First-principles data

| Compound | Symmetry | Theory | Remark | Result |
|---|---|---|---|---|
| ScMnFe₂C | P4/mmm | PET-OMat-S (machine-learned potential) | - | cell volume V 57.31 Å³; number of formula units Z 1 |
| Ta8Nb2Pd | C2/m | DFT-PBEsol | - | unit cell volume (22 atoms) 381.0 Å³ |
| MnHf₃S₈ | R3̄m | r2SCAN+rVV10 | - | volume of the conventional unit cell (hexagonal axes) 787.7 Å³; number of atoms in the cell 36; volume per atom 21.88 Å³ |
| Ca₂PtGaO₆ | R3̄ | MACE-MPA-0 (machine-learned potential) | - | unit-cell volume (hexagonal axes) 353.1 Å³; number of atoms in the cell 30; volume per atom 11.77 Å³ |
| Ta4GeC3 | P-43m | DFT-PBEsol | - | unit-cell volume 127.5 Å³; number of atoms in the cell 8; volume per atom 15.93 Å³ |
| Ir₂BeAl | Fm3̄m | DFT-r2SCAN | - | cell volume 195.4 Å³; number of formula units Z 4 |
| Sr2GaSbO6 | C2/m | DFT-r2SCAN | - | cell volume V 244.0 Å³; number of formula units Z 2 |
| Ta₅Se₄ | I4/m | DFT (LDA) | - | unit cell volume 321.6 Å³; number of formula units Z 2 |
| Ni | Fm3̄m | DFT-r2SCAN | - | unit-cell volume (4 atoms) 42.27 Å³ |
| GaAlAs₂ | Pna2₁ | r2SCAN+rVV10 | - | volume of the conventional unit cell 361.9 Å³; number of formula units Z 4 |
| WPd₆Ga | P4/mmm | DFT-PBEsol | - | unit-cell volume 116.1 Å³; number of atoms in the cell 8 |
| WMoTeSSe2 | Pm | PET-OMAD-S+D3(BJ) (machine-learned potential) | - | unit cell volume (12 atoms) 230.7 Å³ |
| Re₂AgGa | P4/mmm | DFT-PBE | - | unit-cell volume (4 atoms) 61.27 Å³; volume per atom 15.32 Å³ |
| Ba₄Ti₂O₇(O₂) | Pmma | r2SCAN+rVV10 | - | volume of the conventional unit cell (Z = 2) 438.0 Å³; volume per atom 14.60 Å³ |
| MnV₃Al₂B₄ | Cm | DFT-r2SCAN | - | unit cell volume (Z = 2) 196.2 Å³ |
| In₃Al₃P₃Sb₂As | P31m | DFT (LDA) | - | unit cell volume (12 atoms) 304.7 Å³ |
| Fe₆Pd₅Ni | Immm | PET-OMat-S (machine-learned potential) | - | volume of the conventional unit cell (Z = 2) 320.6 Å³; volume per atom 13.36 Å³ |
| NiGe | P4/nmm | DFT-r2SCAN | - | conventional cell volume 51.88 Å³; number of formula units Z 2 |
| MgZn₃Se₂Te₂ | P3m1 | DFT-HSE06 | - | volume of the unit cell (8 atoms) 216.7 Å³ |
| CsRbPdH₄ | I4̄m2 | SCAN | - | unit-cell volume 318.7 Å³; number of atoms in the cell 14 |
| Ni3Sn-type Sc₃In | - | DFT-PBE | - | unit cell volume 186.3 Å³; number of formula units Z 2 |
| V₂W | I4/mmm | TM | - | cell volume V 84.52 Å³; number of formula units Z 2 |
| PdCu₄Zn | C2/m | DFT-r2SCAN | - | unit cell volume (Z = 2) 148.3 Å³ |
| MgPbS₂ | P4/mmm | DFT-PBE | - | volume of the unit cell 92.68 Å³; number of atoms in the cell 4 |
| SrFeAsH | P4/nmm | DFT-r2SCAN | - | unit cell volume (8 atoms) 144.4 Å³ |
| CsUF₆ | R3̄ | optPBE-vdW | - | unit-cell volume (hexagonal axes, Z = 3) 467.2 Å³ |
| Pb3Sn3Se5Te | C2/m | DFT-PBEsol | - | unit-cell volume 678.2 Å³; number of formula units Z 2 |
| V2PdNi | Cmmm | r2SCAN+rVV10 | - | volume of the conventional unit cell (8 atoms) 101.0 Å³ |
| Li2BaAsP | I4mm | PET-OMat-S (machine-learned potential) | - | unit cell volume (10 atoms) 215.0 Å³ |
| ThZrF₈ | P4̄ | DFT-r2SCAN | - | unit-cell volume 124.9 Å³; number of atoms in the cell 10 |
| InTaO₂ | R3̄m | DFT-PBE | doubtful: it relaxed to a cell whose proportions differ from the given one's by over 8% | conventional cell volume (hexagonal axes) 211.8 Å³; number of atoms in the cell 12 |
| YScTe4 | C2/m | DFT-PBEsol | - | conventional cell volume 657.5 Å³; number of atoms in the cell 24 |